DFT results

| compound | symmetry | method | result |
|---|---|---|---|
| BeGaSiP3 | P222 | r²SCAN+rVV10 | unit cell volume 848.6 Å³; number of formula units Z 8 |
| Cs2MgSn3Se8 | P212121 | r²SCAN0 | unit cell volume (Z = 4) 1959 Å³; volume per atom 34.99 Å³ |
| ZrTaN3 | Pnma | r2SCAN meta-GGA | unit cell volume 214.6 Å³; number of formula units Z 4; volume per atom 10.73 Å³ |
| HfMoCN | R3m | AM05 | unit cell volume (hexagonal axes) 129.6 Å³; number of formula units Z 3 |
| WTaGeSi3 | Amm2 | DFT-LDA | unit cell volume (12 atoms) 168.1 Å³ |
| Rb2TlInCl6 | Fm-3m | r²SCAN+rVV10 | unit cell volume (Z = 4) 1304 Å³; volume per atom 32.61 Å³ |
| GeGa2Sb2Te7 | P3m1 | rev-vdW-DF2 | unit cell volume 351.7 Å³; number of atoms in the cell 12; volume per atom 29.31 Å³ |
| ScZr2In3 | Cmmm | r2SCAN meta-GGA | unit cell volume (Z = 4) 529.4 Å³ |
| SbSCl | Pnma | rev-vdW-DF2 | unit cell volume (Z = 4) 300.2 Å³ |
| La3Cu4 | Immm | r2SCAN meta-GGA | unit cell volume (14 atoms) 325.4 Å³ |
| γ-N | - | vdW-DF | unit cell volume 81.92 Å³; number of atoms in the cell 4 |
| ScAgZnAl | F-43m | MACE-MPA-0 (machine-learned potential) | unit cell volume 275.0 Å³; number of atoms in the cell 16; volume per atom 17.19 Å³ |
| Ag7AuAl2Sb | Cm | HSE06 hybrid DFT | unit cell volume 393.4 Å³; number of formula units Z 2 |
| BaGeF | R-3m | SevenNet-0 (machine-learned potential) | unit cell volume (hexagonal axes, 18 atoms) 458.2 Å³; volume per atom 25.45 Å³ |
| LaWO4F | C2/m | r2SCAN meta-GGA | unit cell volume (28 atoms) 525.6 Å³; volume per atom 18.77 Å³ |
| low-cristobalite AlPO4 | C2221 | r2SCAN meta-GGA | unit cell volume 351.4 Å³; number of atoms in the cell 24; volume per atom 14.64 Å³ |